First-principles data

compound & space group & case & functional & remark & result \\
\hline
wurtzite GaN & P63mc & Li on Ga's site next to interstitial F & DFT-r2SCAN & Li_Ga–F_i can rearrange into a lower defect & double acceptor level (−/2−) above E$_{v}$ 1.39 eV; triple acceptor level (2−/3−) above E$_{v}$ 1.85 eV \\
IrPTe & Pbca & P vacancy & DFT-HSE06 & - & donor level (+/0) above E$_{v}$ 0.89 eV; donor level (+/0) below E$_{c}$ 0.64 eV; acceptor level (0/−) above E$_{v}$ 1.13 eV; acceptor level (0/−) below E$_{c}$ 0.40 eV; double acceptor level (−/2−) above E$_{v}$ 1.36 eV; double acceptor level (−/2−) below E$_{c}$ 0.17 eV \\
GeO$_{8}$Si$_{3}$ & P3$_{2}$21 & $\mathrm{N_{O}}$, 6c (0.06, 0.85, 0.56) & DFT-HSE06 & further charges may be stable & acceptor level (0/−) above E$_{v}$ 3.59 eV; acceptor level (0/−) below E$_{c}$ 3.38 eV \\
ScSe$_{3}$Y & C2/m & $\mathrm{Sc_{i}}$ & r2SCAN+rVV10 with HSE06 band edges & further charges may be stable & triple donor level (3+/2+) above E$_{v}$ 1.26 eV; triple donor level (3+/2+) below E$_{c}$ 0.18 eV \\
GeTa2O6 & Cc & As on Ge's site & r2SCAN with HSE06 band edges & - & donor level (+/0) above E$_{v}$ 2.92 eV; donor level (+/0) below E$_{c}$ 0.38 eV; acceptor level (0/−) above E$_{v}$ 2.98 eV; acceptor level (0/−) below E$_{c}$ 0.32 eV \\
B-Ta2O5 & C2/c & As on O's site, site 8f at 0.11 0.45 0.97 & DFT-HSE06 & further charges may be stable & transition level (3+/−) above E$_{v}$ 3.71 eV; transition level (3+/−) below E$_{c}$ 1.00 eV \\
dolomite CaMg(CO3)2 & R-3 & O vacancy & DFT-HSE06 & - & double donor level (2+/+) above E$_{v}$ 2.40 eV; double donor level (2+/+) below E$_{c}$ 4.81 eV; donor level (+/0) above E$_{v}$ 2.75 eV; donor level (+/0) below E$_{c}$ 4.46 eV; acceptor level (0/−) above E$_{v}$ 6.07 eV; acceptor level (0/−) below E$_{c}$ 1.14 eV \\
olivine-type Mg$_{2}$S$_{4}$Si & Pnma & $\mathrm{V_{S}}$, Wyckoff position 8d at (0.17, 0.52, 0.25) & DFT-HSE06 & further charges may be stable & double donor level (2+/+) above E$_{v}$ 1.43 eV; double donor level (2+/+) below E$_{c}$ 2.60 eV; donor level (+/0) above E$_{v}$ 1.67 eV; donor level (+/0) below E$_{c}$ 2.36 eV \\